Compound	Symmetry	Case	Method	Remark	Result
rock-salt magnesia	-	migration of the Ca_Mg–V_Mg pair, q=-2	HSE06	-	energy barrier for three-dimensional migration 2.27 eV; highest solute-jump saddle-point energy Esp 2.27 eV
corundum aluminium oxide	-	interstitial Mg (Mg_i) diffusion, q=+2	r2SCAN	this method missed its lab check	migration barrier in all three dimensions 2.67 eV
monoclinic zirconium oxide	-	interstitial Cu (Cu_i) diffusion, q=+2, unpaired electrons: 1	r2SCAN	-	energy barrier for three-dimensional migration 2.97 eV
4H-carborundum	-	interstitial B (B_i) diffusion, q=+1	r2SCAN	-	2D migration barrier in the (0 0 1) plane 0.94 eV; upper bound on the 3D migration barrier 1.52 eV
AlAs	-	N migration by the interstitial mechanism, zinc-blende, charge 0, unpaired electrons: 1	HSE06	-	migration barrier in all three dimensions 1.81 eV
HfO2	Pca21	B migration by the interstitial mechanism, polar orthorhombic, charge +3	r2SCAN	-	migration barrier height along [0 0 1] 0.71 eV; upper-bound migration barrier for 2D percolation within the (0 1 0) plane 1.39 eV; upper bound on the 3D migration barrier 2.57 eV
tetragonal Ba2Sr2Bi2O	I4/mmm, No. 139	migration of the Ba vacancy, ion charge: 2, path: the easiest	r2SCAN+rVV10 on a learned potential's paths	-	Em 1.05 eV
rhombohedral lanthanum aluminum oxide	-	interstitial Na (Na_i) diffusion, q=+1	RPA+ on r2SCAN's orbitals	this method missed its lab check	migration barrier in all three dimensions 1.21 eV
W2C	P-31m	W migration by the vacancy mechanism, path: the easiest	r2SCAN on a learned potential's paths	-	Em 2.75 eV
wurtzite gallium(III) nitride	-	migration of the Sc_Ga–V_Ga pair, q=-3	r2SCAN	this method missed its lab check	migration energy barrier Em within the (0 0 1) plane 2.25 eV
hexagonal lanthanum(III) oxide	-	interstitial Si (Si_i) diffusion, q=0	HSE06	r2SCAN's value in the smaller cell, where this and the later corrections are taken, differs from the larger cell's by 0.21 eV; this method missed its lab check	migration energy barrier Em within the (0 0 1) plane 1.09 eV
rock-salt sodium hydride	-	migration of the Na vacancy, q=-1	CCSD(T) embedded in RPA+	-	barrier height for a single migration step of 3.39 Å (shortest jump length) 0.46 eV
orthorhombic disilicon dinitride oxide	-	interstitial Na (Na_i) diffusion, q=+1	CCSD(T) embedded in RPA+	this method missed its lab check	E_mig for diffusion along [0 0 1] 0.56 eV
diamond-cubic germanium	-	interstitial P (P_i) diffusion, q=+1	r2SCAN	-	migration barrier in all three dimensions 0.38 eV
β-trisilicon tetranitride	-	interstitial K (K_i) diffusion, q=+1	r2SCAN	-	migration barrier height along [0 0 1] 0.10 eV
β-gallia	-	interstitial Cu (Cu_i) diffusion, q=+1	r2SCAN	this method missed its lab check	E_mig for diffusion along [0 1 0] 0.21 eV
rock-salt BaSe	Fm-3m	Se migration by the vacancy mechanism, charge: -2, path: the easiest	r2SCAN+rVV10 on a learned potential's paths	-	Em 1.55 eV
ilmenite-type MgGeO3	R-3	Mg migration by the vacancy mechanism, charge: 2, path: the easiest	r2SCAN on a learned potential's paths	-	Em 1.24 eV
zinc-blende boron monoarsenide	-	interstitial Fe (Fe_i) diffusion, q=0, unpaired electrons: 2	RPA+ on r2SCAN's orbitals	this method missed its lab check	migration barrier in all three dimensions 2.09 eV
bulk 2H-tungsten(IV) selenide	-	interstitial Cu (Cu_i) diffusion, q=+1	RPA+ on HSE06's orbitals	this method missed its lab check	migration energy barrier Em within the (0 0 1) plane 0.40 eV
AlN	-	Pt migration by the interstitial mechanism, wurtzite, charge 0	RPA+ on r2SCAN's orbitals	this method missed its lab check	migration energy barrier Em within the (0 0 1) plane 1.36 eV
rhombohedral CaAl2O(BO3)2	R-3c, No. 167	migration of the Ca vacancy, ion charge: 2, path: the easiest	HSE06 on a learned potential's paths	-	Em 3.37 eV
CdTe	F-43m	F migration by the interstitial mechanism, zinc-blende, charge -1	HSE06	-	energy barrier for three-dimensional migration 0.90 eV
bixbyite scandium(III) oxide	-	interstitial Fe (Fe_i) diffusion, q=+3, unpaired electrons: 5	r2SCAN	-	energy barrier for three-dimensional migration 1.48 eV